DFT results

[DFT-r2SCAN] CuPd2Ge (Fm-3m): density = 10.44 g/cm³, energy above competing phases = 95 meV/atom, cohesive energy = 4.29 eV/atom, states at Fermi level = 0.40 per eV per atom
[r2SCAN+U+rVV10] MnSrCl4 (I4_1/a): density = 3.04 g/cm³, energy above competing phases = 23 meV/atom
[DFT-r2SCAN] fluorite-type HgF2: density = 9.28 g/cm³, energy above competing phases = -220 meV/atom, cohesive energy = 2.35 eV/atom [expt.: cohesive energy 2.25 eV per atom (heats of formation)]
[optB86b-vdW] Li9Cu4Cl7 (P4/mmm): density = 2.93 g/cm³, states at Fermi level = 0.121 per eV per atom
[DFT-r2SCAN] perovskite-type InSc3B: density = 4.22 g/cm³, energy above competing phases = 82 meV/atom, cohesive energy = 4.62 eV/atom, states at Fermi level = 0.83 per eV per atom
[DFT-r2SCAN] LuRbF4 (Pmma): density = 5.23 g/cm³, cohesive energy = 5.36 eV/atom
[r2SCAN+rVV10] ZrPtSe4 (R-3m): density = 6.85 g/cm³, cohesive energy = 4.81 eV/atom
[DFT-r2SCAN] Bi2ZnRh4Mg (P4/mmm): density = 11.55 g/cm³, energy above competing phases = 121 meV/atom, cohesive energy = 3.92 eV/atom, states at Fermi level = 0.27 per eV per atom
[DFT-r2SCAN] Bi3Sn2Cs4As (Cm): density = 5.08 g/cm³, energy above competing phases = 9 meV/atom, cohesive energy = 2.37 eV/atom
[DFT-r2SCAN] CuRhH2 (P3m1): density = 8.54 g/cm³, energy above competing phases = 54 meV/atom, cohesive energy = 3.47 eV/atom, states at Fermi level = 0.28 per eV per atom
[r2SCAN+U] Ca3WO6 (R-3c): density = 4.88 g/cm³, energy above competing phases = 58 meV/atom
[DFT-r2SCAN] RhPdH2 (R-3m): density = 10.39 g/cm³, energy above competing phases = 62 meV/atom, cohesive energy = 3.55 eV/atom, states at Fermi level = 0.62 per eV per atom